{"formula": "TaVMoC3", "sg": "P3m1", "xc": "GGA-PBE", "unit cell volume [Å³]": 61.51, "number of atoms in the cell": 6}